DFT results

Formula  Symmetry  Functional  Remark  Magnetic moment [μB/formula unit]
As1 U1  P6$_3$/mmc  HSE06  -  3.00
B2 Fe1 Ni3  Fmm2  HISS  not the ground state  3.46
Al2 La8 Mg3 Si7  Pm  r2SCAN+rVV10  -  0.00
F3 Pd1  R$\bar{3}$c  r²SCAN  -  1.0
Rb2Na(CO3)F  C2  r²SCAN  -  0.00
monoclinic Y$_2$O$_3$  C2/m  PBE0  -  0.00
Rh2MnGa  Fm-3m  r²SCAN  -  0.00
Co5 Ni1 Ti4  P4/mmm  optB88-vdW  -  0.41
Gd2 O2 Se1  P$\bar{3}$m1  r²SCAN  -  0.00
Cs3As5O9  P31m  r²SCAN  -  0.00
Y2CF2  R-3m  r²SCAN  -  0.00
Mg4HfZrFe2Rh8  I4/mmm  LDA  another spin order may be lower  8.46
O6 Po1 Zn3  R3  r²SCAN  -  0.00
PaHfRh2  Fm-3m  r²SCAN  -  0.86
Bi1 Hf2 S1  P$\bar{3}$m1  r2SCAN+rVV10  -  0.00
Bi1 Cu4 Na2 O8  P2/c  r²SCAN  the magnetic order is undecided  1.00
Hf1 Pd2 Pt6  P6$_3$/mcm  r²SCAN  -  0.00
Mn1 Te5  Cmmm  r²SCAN  not the ground state  4.33
CuGaSi2P4  I-4  HSE06  -  0.00
Te4 V2 Zn1  C2/m  PBEsol+SOC  another spin order may be lower  4.06
Eu2NiCuAs2  P-6m2  HSE06  another spin order may be lower  13.92
Cr1 Ni1 P2  Pmc2$_1$  r²SCAN  -  0.00
Mg3 Se2 Te1  R3m  HSEsol  -  0.00
Ac1 S2  P$\bar{1}$  r²SCAN  -  0.00
ZnBeAsN3  Cc  HSE06  -  0.00
TaFeNi2  I4/mmm  AM05  another spin order may be lower  1.78
Cl1 Nb1 O7 W1  P$\bar{1}$  r2SCAN+rVV10  -  0.00
Al8 Ge3 Sr14  R$\bar{3}$  r²SCAN  -  0.00
Ag1 F3 Fe1  Cmcm  r2SCAN+U  -  0.00
Co1 Cs1 Na1 O3  Cmcm  r2SCAN+U  -  0.00
La2 N3 Sc1  Pmmn  r²SCAN  -  0.00
Fe1 Nb4 Ru5  C2/m  r²SCAN  -  1.91